We ran r2SCAN with spin–orbit coupling on hole transport in Cu2HgSiSe2S2 [Fmm2, orthorhombic] (remark: The undoped crystal's own electrons and holes change the coefficient by 10 μV/K or more up to 10¹⁸ per cm³ at 600 K and up to 10¹⁹ at 900 K, and the second set's often at heavier doping and lower temperature too. Those values, of which some even have their sign reversed, hang on the gap, and on giving electrons and holes the same relaxation time. r2SCAN usually makes a gap too narrow. HSE06 gives these bands a gap of 1.30 eV) and found that its peak relaxation-time-normalized power factor at 300 K is 28 ×10¹⁰ W/(m K² s), its peak relaxation-time-normalized power factor at 600 K is 66 ×10¹⁰ W/(m K² s) and its peak relaxation-time-normalized power factor at 900 K is 83 ×10¹⁰ W/(m K² s).
We ran HSE06 with spin–orbit coupling on CB electrons in I-copper tungsten sulfide and found that its peak relaxation-time-normalized power factor at 300 K is 7.8 ×10¹⁰ W/(m K² s), its peak relaxation-time-normalized power factor at 600 K is 22 ×10¹⁰ W/(m K² s) and its peak relaxation-time-normalized power factor at 900 K is 28 ×10¹⁰ W/(m K² s).
We ran r2SCAN with spin–orbit coupling on hole transport in kesterite AgCuZnSnSe4 (remark: The undoped crystal's own electrons and holes change the coefficient by 10 μV/K or more up to 10¹⁸ per cm³ at 300 K, up to 10¹⁹ at 600 K and up to 10²⁰ at 900 K, and the second set's often at heavier doping and lower temperature too. Those values, of which some even have their sign reversed, hang on the gap, and on giving electrons and holes the same relaxation time. r2SCAN usually makes a gap too narrow. HSE06 gives these bands a gap of 0.75 eV) and found that its maximum S²σ/τ at 300 K for abs(S) ≥ 100 μV/K is 10 ×10¹⁰ W/(m K² s).
When CB electrons in Li2La2Si3 [Cmcm, orthorhombic] is calculated with HSE06 with spin–orbit coupling, the peak relaxation-time-normalized power factor at 300 K is 9.1 ×10¹⁰ W/(m K² s), the peak relaxation-time-normalized power factor at 600 K is 16 ×10¹⁰ W/(m K² s) and the peak relaxation-time-normalized power factor at 900 K is 15 ×10¹⁰ W/(m K² s).
We ran r2SCAN with spin–orbit coupling on hole transport in Y2Hf2O5Se2 [I4/mmm, tetragonal] and found that its maximum S²σ/τ at 900 K for abs(S) ≥ 100 μV/K is 12 ×10¹⁰ W/(m K² s).
When electrons in LiGaSi [F-43m] is calculated with HSE06 with spin–orbit coupling, the maximum S²σ/τ at 600 K for abs(S) ≥ 100 μV/K is 35 ×10¹⁰ W/(m K² s).
We ran HSE06 with spin–orbit coupling on hole transport in ordered Sr0.5Ca0.5P [P-62m, hexagonal] and found that its peak relaxation-time-normalized power factor at 300 K is 5.8 ×10¹⁰ W/(m K² s), its peak relaxation-time-normalized power factor at 600 K is 16 ×10¹⁰ W/(m K² s) and its peak relaxation-time-normalized power factor at 900 K is 27 ×10¹⁰ W/(m K² s).
When holes in MgZnSe2 [Pmn21] is calculated with HSE06 with spin–orbit coupling, the peak relaxation-time-normalized power factor at 300 K is 6.7 ×10¹⁰ W/(m K² s), the peak relaxation-time-normalized power factor at 600 K is 18 ×10¹⁰ W/(m K² s) and the peak relaxation-time-normalized power factor at 900 K is 33 ×10¹⁰ W/(m K² s).
When electrons in BaAl4O7 [C2/c] is calculated with r2SCAN with spin–orbit coupling, the peak relaxation-time-normalized power factor at 300 K is 2.7 ×10¹⁰ W/(m K² s), the peak relaxation-time-normalized power factor at 600 K is 7.6 ×10¹⁰ W/(m K² s) and the peak relaxation-time-normalized power factor at 900 K is 14 ×10¹⁰ W/(m K² s).
When CB electrons in MgHfN2 [I41/amd, tetragonal] is calculated with HSE06 with spin–orbit coupling, the peak relaxation-time-normalized power factor at 300 K is 3.3 ×10¹⁰ W/(m K² s), the peak relaxation-time-normalized power factor at 600 K is 9.1 ×10¹⁰ W/(m K² s) and the peak relaxation-time-normalized power factor at 900 K is 17 ×10¹⁰ W/(m K² s).
We ran HSE06 with spin–orbit coupling on holes in Ba3In2P4 [C2/c] and found that its peak relaxation-time-normalized power factor at 300 K is 3.6 ×10¹⁰ W/(m K² s), its peak relaxation-time-normalized power factor at 600 K is 10 ×10¹⁰ W/(m K² s) and its peak relaxation-time-normalized power factor at 900 K is 19 ×10¹⁰ W/(m K² s).
We ran HSE06 with spin–orbit coupling on CB electrons in YbClF [P4/nmm, tetragonal] and found that its peak relaxation-time-normalized power factor at 300 K is 3.2 ×10¹⁰ W/(m K² s), its peak relaxation-time-normalized power factor at 600 K is 12 ×10¹⁰ W/(m K² s) and its peak relaxation-time-normalized power factor at 900 K is 24 ×10¹⁰ W/(m K² s).